Simulation summary

[DFT (r2SCAN)] La2Al9 (Cmcm): unit cell volume = 914.8 Å³, number of formula units Z = 4, volume per atom = 20.79 Å³
[r2SCAN+D3] Pb2(VO)3(SeO3)5 (#62): unit cell volume = 1616 Å³, number of atoms in the cell = 112
[PET-OMAD-S (machine-learned potential)] ZnY2Se4 (#121): unit cell volume (Z = 2) = 356.8 Å³
[rev-vdW-DF2] ScSCl (#59): unit cell volume (6 atoms) = 137.6 Å³
[DFT (r2SCAN)] Sc2ReC2N (P63/mmc): unit cell volume = 130.4 Å³, number of atoms in the cell = 12
[DFT (r2SCAN)] Hf3Zr2N4 (#12): unit cell volume (Z = 2) = 235.6 Å³
[DFT (r2SCAN)] HgGeN2 (#33): unit cell volume (Z = 4) = 216.5 Å³
[DFT (r2SCAN)] Nb2Ni3Pt4 (#12): unit cell volume = 253.8 Å³, number of atoms in the cell = 18
[DFT (PBEsol)] Ni2Au3Al3 (P4mm): unit cell volume = 115.1 Å³, number of atoms in the cell = 8
[DFT (r2SCAN)] Os2TiAl (P63/mmc): unit cell volume (8 atoms) = 125.1 Å³
[SevenNet-0 (machine-learned potential)] IrPt2PdSi4 (#6): unit cell volume (Z = 1) = 121.2 Å³
[DFT (PBEsol)] Tl2SbBi (#216): unit cell volume (Z = 16) = 2464 Å³, volume per atom = 38.49 Å³
[DFT (r2SCAN)] Ca3P2O8 (R-3m): unit cell volume (hexagonal axes, Z = 3) = 444.8 Å³
[SevenNet-l3i5 (machine-learned potential)] Sr2RhNiSi2 (#115): unit cell volume = 147.9 Å³, number of atoms in the cell = 6
[DFT (PBEsol)] Rh2IrSb (#139): unit cell volume = 120.6 Å³, number of atoms in the cell = 8
[DFT (r2SCAN)] Zr5Mo2Si2C6 (#194): unit cell volume (30 atoms) = 403.2 Å³
[DFT (r2SCAN)] Tb3Co2Ge3 (#63): unit cell volume = 613.8 Å³, number of atoms in the cell = 32
[DFT (r2SCAN)] Cd4BeO5 (#113): unit cell volume (80 atoms) = 954.4 Å³, volume per atom = 11.93 Å³
[DFT (PBEsol)] Y2SeS (#160): unit cell volume (hexagonal axes) = 262.2 Å³, number of formula units Z = 3
[PET-OMAD-S (machine-learned potential)] Pd2GeSi (Pmn21): unit cell volume = 121.2 Å³, number of formula units Z = 2
[r2SCAN+rVV10] Bi2Sn3Te6 (C2/m): unit cell volume = 745.1 Å³, number of formula units Z = 2
[r2SCAN+rVV10] WOI4 (#87): unit cell volume = 370.3 Å³, number of formula units Z = 2, volume per atom = 30.86 Å³
[DFT (PBEsol)] VHfCN (P4/mmm): unit cell volume = 41.75 Å³, number of formula units Z = 1, volume per atom = 10.44 Å³
[DFT (r2SCAN)] KLaTiO4 (#129): unit cell volume = 198.9 Å³, number of atoms in the cell = 14
[DFT (PBEsol)] Cd2CuZnO4 (#111): unit cell volume (Z = 1) = 105.4 Å³
[hybrid DFT (HSE06)] vanadium monoselenide (#194) (remark: not the ground state): unit cell volume (4 atoms) = 77.70 Å³
[PET-OMat-S (machine-learned potential)] BiInSb2Te6 (#44): unit cell volume = 663.6 Å³, number of formula units Z = 2
[mBEEF] VCrIr3Ni3 (#187): unit cell volume (8 atoms) = 98.44 Å³
[SevenNet-l3i5 (machine-learned potential)] ZrSiO4 (Cmmm): unit cell volume = 127.9 Å³, number of formula units Z = 2, volume per atom = 10.66 Å³
[PET-MAD-S 1.6 (machine-learned potential)] Ag2AuGaF6 (#12): unit cell volume (Z = 2) = 279.3 Å³, volume per atom = 13.97 Å³
[PET-OMat-S (machine-learned potential)] Mg5Ag4Cu (P4/mmm): unit cell volume = 179.2 Å³, number of atoms in the cell = 10, volume per atom = 17.92 Å³
[MACE-MPA-0 (machine-learned potential)] Ni2GaGe (P63/mmc): unit cell volume (Z = 2) = 106.9 Å³